Calculated properties

formula  symmetry  case  method  remark  ΔHf (EF = E_VBM + Eg/2) [eV]
GdFeO3-type barium zirconium sulfide  -  Zrᵢ center, in the growth environment that most promotes this defect  r2SCAN+rVV10 with HSE06 band edges  further charges may be stable  -1.36
α-quartz SiO2  P3221  As on Si's site, in the growth that favours it most  r2SCAN with HSE06 band edges  -  1.63
Ba₂GeSb₄S₁₀  P4₂/mbc, no. 135  Fe_Sb center, lattice site 8h, frac. coords 0.04 0.84 0, in the growth limit where the defect forms most readily  r2SCAN+rVV10 with HSE06 band edges  -  1.16
Ga₂BaSi₂O₈  C2/c, no. 15  Sn_Ga center, at (0.08, 0.12, 0.53), Wyckoff 8f, defect E_form minimized over allowed chemical potentials  r2SCAN with HSE06 band edges  further charges may be stable  0.61
Sr₅P₈  C2/m, no. 12  As_P center, 4i site, fractional coordinates 0.29, 0, 0.74, growth regime where this defect forms most readily  r2SCAN+rVV10 with HSE06 band edges  -  0.03
triclinic CaGe₂O₅  -  V_Ca center, in the growth environment that most promotes this defect  r2SCAN with HSE06 band edges  -  2.27
Zn₂Si₂As₃P  C2, no. 5  Nb_Si center, in the growth environment that most promotes this defect  r2SCAN with HSE06 band edges  -  2.21
Zn₃MgS₄  P4̄3m, no. 215  Hᵢ center, in the growth environment that most promotes this defect  r2SCAN with HSE06 band edges  -  1.92
ZrSi₂O₆  C2/c, no. 15  Zrᵢ center, in the growth environment that most promotes this defect  r2SCAN with HSE06 band edges  -  1.24
brownmillerite Sr2In2O5  Ima2  Sm on Sr's site, in the growth that favours it most  r2SCAN with HSE06 band edges  -  -0.40
C₁₆H₁₃ClO₂S  P1̄, no. 2  V_Cl center, in equilibrium with the host's decomposition products  r2SCAN+rVV10 with HSE06 band edges  further charges may be stable  1.88
Ga₃Sr₃SbSi₂O₁₄  P321, no. 150  P_Si center, in the growth environment that most promotes this defect  r2SCAN with HSE06 band edges  further charges may be stable  -0.40
cotunnite-type calcium hydride  Pnma, no. 62  Y_Ca center, in the growth environment that most promotes this defect  r2SCAN with HSE06 band edges  -  -0.63
CaGa2As2  P63/mmc  Si on As's site, in the growth that favours it most  r2SCAN with HSE06 band edges  -  -0.06
Mg₂GeSiN₄  Pmn2₁, no. 31  V_Ge center, in the growth environment that most promotes this defect  r2SCAN with HSE06 band edges  -  7.58
AlHg₂AgS₄  I4̄2m, no. 121  Si_Al center, in the growth environment that most promotes this defect  r2SCAN with HSE06 band edges  -  -0.37